According to HSE, RbUTaS6 (P312) has a calculated band-gap energy of 1.82 eV. At the r²SCAN level, Ba3Ag2Au (Cmmm) shows a second-order elastic constant C44 of 11.9 GPa, a second-order elastic constant C55 of 12.2 GPa and a second-order elastic constant C66 of 13.2 GPa. At the r²SCAN level, LaSc3Pt2 (Pmc21) shows a DOS(EF) (with SOC) of 0.61 per eV per atom and a cohesion energy calculated with SO coupling of 5.35 eV atom⁻¹. According to r²SCAN, Y2C (Cmcm) has a saturation magnetic polarisation Js of 0.023 T and a DOS spin polarization at EF of -8 %. According to r2SCAN+rVV10, amorphous Al-Hf-Zr-Si-O (cation ratio Al:Hf:Zr:Si = 75:10:10:5) (remark: a learned potential made the glass) has a harmonic vibrational heat capacity per unit mass at 100 K of 0.183 J g⁻¹ K⁻¹, a harmonic vibrational heat capacity per unit mass at 150 K of 0.311 J g⁻¹ K⁻¹, a harmonic vibrational heat capacity per unit mass at 200 K of 0.422 J g⁻¹ K⁻¹, a harmonic vibrational heat capacity per unit mass at 250 K of 0.513 J g⁻¹ K⁻¹, a harmonic vibrational heat capacity per unit mass at 300 K of 0.584 J g⁻¹ K⁻¹ and a harmonic vibrational heat capacity per unit mass at 400 K of 0.681 J g⁻¹ K⁻¹. At the r2SCAN with HSE06 band edges level, Ga on S's site in Y3GaS6 (Cmc21) (site 4a at 0 0.46 0.77, in the growth that favours it most) (remark: further charges may be stable) shows a defect formation energy with EF halfway between the VBM and CBM of 3.55 eV. At the r²SCAN level, Sr6Mg7 (R-3m) shows an intraband plasma frequency of 3.28 eV, a root-mean-square Fermi velocity of 4.11 ×10⁵ m/s, an electrical resistivity times electron MFP of 20.3 ×10⁻¹⁶ Ω m², a lowest plasma frequency ωp of 3.13 eV, a ħω_p (max) of 3.36 eV and a figure of merit ρλ along the optimal transport axis of 19.5 ×10⁻¹⁶ Ω m². According to r2SCAN with HSE06 band edges, O vacancy in orthorhombic SrSnO3 (Pnma) (site 4c at 0.49 0.25 0.57, in the growth that favours it most) (remark: further charges may be stable) has a defect formation energy with EF halfway between the VBM and CBM of -0.17 eV. According to r²SCAN, Pt7Ge (Fm-3m) (remark: metallic, and in good metals electrons carry most of the heat) has a B/G ratio of 5.46, a speed of longitudinal sound waves of 3.99 km s⁻¹, a shear sound velocity of 1.53 km s⁻¹, an average sound speed v_avg of 1.73 km s⁻¹, a Debye temperature (ΘD) of 208 K and a minimum lattice contribution to the thermal conductivity of 0.64 W m-1 K-1. According to r²SCAN, MgZr4Au5 (P4/mmm) has an unscreened Drude plasma frequency ħω_p of 5.81 eV, a smallest eigenvalue of the unscreened plasma frequency tensor of 4.94 eV, a position of the lowest plasmon resonance of 12.42 eV, a plasmonic figure of merit −ε′/ε″ at 633 nm of 0.53, a fraction of incident sunlight absorbed by an opaque specimen of 35 % and a visible transmittance T_vis at a film thickness of 10 nm of 39 %. At the r²SCAN level, Ti4SnSb3 (P63/mmc) shows a shear modulus of 48 GPa and a Young's modulus of 123 GPa. According to HSE, C16H17NO6 (P-1) has a calculated minimum vertical gap between the valence and conduction bands of 3.01 eV and a calculated SOC-corrected band gap of 2.97 eV. At the r2SCAN with HSE06 band edges level, interstitial Ti in Zr5Ti7O24 (Pc) shows a zero-phonon energy for hole capture at a centre of charge +3 of 3.53 eV, a reorganisation energy λ for hole capture by a centre of charge +3 of 0.88 eV, an average phonon energy ⟨ħω⟩ for hole trapping at a defect of charge +3 of 76 meV, a lower bound to the Huang-Rhys S factor for hole capture at a centre in charge state +3 of 11.7, a classical nonradiative hole-trapping barrier (defect charge +3 before capture) of 1.98 eV and a peak photon energy emitted if hole capture by the +3 charge state is radiative of 2.65 eV. At the r²SCAN level, the (10-13) surface plane of Pd5Pb (P6/mmm) (remark: perhaps lowered by a distortion) shows a surface energy σ of 0.87 J m⁻². According to r²SCAN, UMnGa5 (P4/mmm) has a magnetic moment of 0.00 μB/atom. At the HSE06@PBE level, TlPbI3 (Cmcm) (+2.4% biaxial strain in the (001) plane) shows a calculated band-gap energy of 2.73 eV. Experiment gives unstrained TlPbI3 (Cmcm) a band gap of 2.3 eV (indirect). According to HSE, cubic perovskite KNiF3 has a calculated band-gap energy of 6.20 eV. Measurements on KNiF3 (Pm-3m) find a band gap of 6.2 eV (cubic perovskite, approximate value). According to HISS, Hf on the Zr site (HfZr) in ZrTiN (Pmmn) (12.5% Hf doping) has a mean density of states in a window of roughly ±0.4 eV centred on EF of 0.483 states/eV per atom. At the r2SCAN+U level, Ba3Fe2WO9 (P63mc) shows a F_vib including zero-point energy at 50 K of 56 meV per atom, a F_vib including zero-point energy at 100 K of 54 meV per atom, a F_vib including zero-point energy at 200 K of 41 meV per atom, a F_vib including zero-point energy at 298 K of 21 meV per atom, a F_vib including zero-point energy at 600 K of -81 meV per atom and a F_vib including zero-point energy at 1000 K of -272 meV per atom. At the r²SCAN level, the (1 0 0) surface plane of Sc3AuO6 (P-1) (film thickness 6.4 Å) shows a surface ionization potential (IP) of 6.14 eV. According to GGA-PBEsol, SnSi6C3Ge4 (Cm) (+0.75% uniaxial strain along [100]) has a mean density of states in a window of roughly ±0.4 eV centred on EF of 0.190 states/eV per atom. According to r2SCAN+U, Ca2TiTaO6 (C2/m) has a formation energy relative to the convex hull of 8 meV per atom, a crystal density of 5.62 g/cm³ and a heat of formation with spin-orbit effects included of -3.383 eV atom⁻¹. According to r²SCAN, La2Rh4PtAs3 (P-4m2) has a formation energy per atom of -0.93 eV atom⁻¹. According to r2SCAN's bands fitted to HSE06's (with spin-orbit coupling), YScSe3 (Cmcm) has a band gap used in the calculation (HSE06 with spin-orbit coupling) of 0.80 eV. According to r2SCAN+rVV10, MgHfSe3 (Cmc21) has a calculated V(∂Eg^dir/∂V) of 2.74 eV and a bulk modulus of 29.8 GPa. At the r²SCAN level, Nb4Sn2C (Pbam) shows a real permittivity ε′ at 633 nm of 6.8 and an absorptive part ε2 of the complex permittivity for 633 nm light of 22. According to r²SCAN, Nb14MoGa (P4/mmm) has a N(EF) of 1.15 per eV per atom. At the GGA-PBEsol level, LaRhAgGa2 (P4/nmm) shows a volume of 19.5 A^3/atom. According to r²SCAN, Fr2RbZrOF5 (I4mm) has an energy spacing of the two uppermost valence bands of 0.00 eV. According to revTPSS, Na2Ti2Sb2O (I4/mmm) has a magnetic moment of 0.06 μB/atom. At the r2SCAN shifted to the HSE06 gap level, Sn2P2S6 (Pc) shows a zero-frequency electronic refractive index of 2.61, an ε_inf of 6.81, a real refractive index (589 nm) of 2.82, a long-wavelength birefringence of 0.089, a birefringence Δn at 589 nm of 0.117 and an Abbe number (νd) of 9.3. As measured, it has a refractive index of 2.8 (single crystal, at 1313 nm). At the r²SCAN level, Sc11Ge10 (I4/mmm) (600 K) shows a phonon frequency below which 50% of the heat is carried for a grain size of 100 nm of 53 cm-1 and a phonon frequency below which 90% of the heat is carried for a grain size of 100 nm of 143 cm-1.